r²SCAN run on Mg5Te3Se2 (space group I-4m2) finished: cell volume V = 612.0 Å³, number of formula units Z = 2
r2SCAN+U run on Na4Ni3FeO8 (space group R-3m) finished: volume of the conventional unit cell (hexagonal axes) = 483.8 Å³, number of formula units Z = 3, volume per atom = 10.08 Å³
GGA-PBEsol run on face-centered cubic Au finished: volume of the unit cell = 69.12 Å³, number of atoms in the cell = 4, volume per atom = 17.28 Å³
r2SCAN+D4 run on MgCu2Zn4 (space group I4/mmm) finished: cell volume V (Z = 2) = 196.2 Å³
PET-OMAD-S (machine-learned potential) run on Hf3SnO8 (space group Amm2) finished: cell volume V (Z = 2) = 265.5 Å³, volume per atom = 11.06 Å³
r²SCAN run on La2RhPd2 (space group Amm2) finished: volume of the unit cell = 227.3 Å³, number of atoms in the cell = 10
HSE run on MgCdO2 (space group R-3m) finished: conventional cell volume (hexagonal axes) = 133.9 Å³, number of formula units Z = 3, volume per atom = 11.16 Å³
PW91 run on cubic SrSnO3 (space group Pm-3m) finished: cell volume V (Z = 1) = 69.16 Å³, volume per atom = 13.83 Å³